Computed values

With hybrid DFT (HSE06), we obtain for cubic InNaFr$_2$F$_6$ (Fm$\bar{3}$m) a frequency of the lowest Γ-point optical mode (negative values denote imaginary frequencies) of 56.65 1/cm.
Calculations on rhombohedral Al$_3$BiO$_6$ (R$\bar{3}$) with hybrid DFT (HSE06) yield a computed smallest valence-to-conduction band separation at the same k-point of 4.65 eV.
With r2SCAN+rVV10, we obtain for the (100) surface of BiTh2Te3 (P-4m2) a surface energy of 0.5 J m⁻².
With hybrid DFT (HSE06), we obtain for Cl on O's site in Zn2SnO4 (Cmmm) (site 4g at 0.25 0 0) a transition level ε(0/+) measured from the VBM of 2.47 eV and a transition level ε(0/+) measured down from the CBM of 0.01 eV.
Calculations on tetragonal AgRbO (I4/mmm) with DFT (r2SCAN) yield an electron effective mass m* of 0.63 m_0.
Calculations on hole-type charge carriers in cubic Ga$_4$As$_3$N (P$\bar{4}$3m) with HSE06+SOC yield a Seebeck coefficient S at T = 300 K and doping concentration 1e+18 cm⁻³ of -6 μV/K, a Seebeck coefficient S at T = 300 K and doping concentration 1e+19 cm⁻³ of 31 μV/K, a Seebeck coefficient S at T = 300 K and doping concentration 1e+20 cm⁻³ of 102 μV/K and a Seebeck coefficient S at T = 300 K and doping concentration 1e+21 cm⁻³ of 58 μV/K.
Calculations on N substituting for O (2-fold site) in α-NaVO3 (C2/c) (1 in 24) with vdW-DF2 (remark: doubtful: it includes the strain energy of another functional's geometry) yield a substitutional energy of 4.6 eV.
Calculations on the point defect Cl$_{\mathrm{O}}$ in triclinic MgCaP$_2$O$_7$ (P$\bar{1}$) (site 2i at 0.37 0.1 0.66, in the growth that favours it most) with r2SCAN with HSE06 band edges yield a defect formation energy with E$_F$ halfway between the VBM and CBM of 1.80 eV.
With r2SCAN with HSE06 band edges, we obtain for the point defect S$_{\mathrm{i}}$ in triclinic Ag$_{10}$Si$_3$S$_{11}$ (P$\bar{1}$) (in the growth that favours it most) a formation energy in the 0 charge state with the Fermi level at the valence band maximum of 0.64 eV and a formation energy in the -2 charge state with the Fermi level at the valence band maximum of 4.55 eV.
Calculations on Ge on Al's site next to Zr on Al's site in wurtzite AlN (P63mc) with DFT (r2SCAN) yield a transition level ε(0/2+) measured from the VBM of 3.30 eV and a transition level ε(−/0) measured from the VBM of 3.89 eV.
With DFT (r2SCAN), we obtain for orthorhombic Co$_5$ZrB$_2$ (Immm) a product of resistivity and electron mean free path along the least favourable axis of 18.2 ×10⁻¹⁶ Ω m² and a transport spin polarization of 21 %.
With DFT (r2SCAN), we obtain for CrB-type GaSc (remark: the magnetic order is undecided) a largest atomic magnetic moment of 0.10 μ_B, a μ$_{0M}$ of 0.06 T, an absolute DOS spin polarization at E$_F$ of 24 % and an energetic preference for ferromagnetism over the lowest-lying alternative ordering of 2 meV per magnetic atom.
With r2SCAN+SOC, we obtain for monoclinic Cs$_2$AsF$_8$ (C2/m) a magnetocrystalline anisotropy coefficient of 0.0037 MJ/m³ and a magnetocrystalline anisotropy energy of 0.0028 meV per magnetic atom.
Calculations on orthorhombic SnPb$_4$S$_3$Te$_2$ (Imm2) with DFT (PBEsol) yield a formation energy from the elements of -0.4 eV atom⁻¹.
Calculations on monoclinic Au$_3$Ag$_4$Mn (C2/m) with DFT (r2SCAN) yield a largest sphere-integrated spin magnetic moment of 4.32 μ_B.
Calculations on tetragonal RuNb$_2$ (I4/mcm) with MACE-MPA-0 (machine-learned potential) yield a compression modulus of 210 GPa.
Calculations on monoclinic GaAg$_2$Te$_3$ (Cc) with r2SCAN+rVV10 yield a formation energy from the elements of -0.2 eV atom⁻¹.
Calculations on interstitial Ga in alpha-AgGaO2 (R-3m) with r2SCAN with HSE06 band edges (remark: further charges may be stable) yield an unpaired-electron count n$_{unp}$ at a net charge of +3 of 0.00, an unpaired-electron count n$_{unp}$ at a net charge of +2 of 1 and an unpaired-electron count n$_{unp}$ at a net charge of +1 of 0.00.
Calculations on PtSe$_2$ monolayer/VTe$_2$ with r2SCAN+rVV10 with HSE06 band edges (remark: this method failed a lab check: a barrier's change between two contacts, against spectra) yield a Schottky barrier height for electrons of 0.817 eV and a Schottky barrier height for holes of 0.924 eV.
Calculations on monoclinic MgBr$_2$·9H$_2$O (C2/c) with r2SCAN+rVV10 yield a splitting of the top two valence bands of 0.00 eV.
Calculations on C14H24Si2 (C2/m) with r2SCAN+rVV10 yield a d$_{NN}$(C–H) of 1.08 angstrom, a smallest carbon–carbon separation d$_{min}$ of 1.22 angstrom and a d$_{NN}$(Si–C) of 1.84 angstrom.
With DFT (PBEsol), we obtain for BaAg2Si2 (I4/mmm) (on the lattice of BaAg2Ge2) a frequency of the lowest Γ-point optical mode (negative values denote imaginary frequencies) of 63.07 1/cm.
With DFT-LDA, we obtain for monoclinic Li$_2$RbCs$_3$Sb$_2$ (Pm) (remark: doubtful: it includes the strain energy of another functional's geometry) a formation energy from the elements of -0.5 eV atom⁻¹.
With DFT (r2SCAN), we obtain for monoclinic In$_3$Nb$_2$Ti$_4$C$_3$ (C2/c) an average net Bader charge per Ti atom of 1.47 e, an average net Bader charge per Nb atom of 1.24 e, an average net Bader charge per In atom of -0.74 e and an average net Bader charge per C atom of -2.05 e.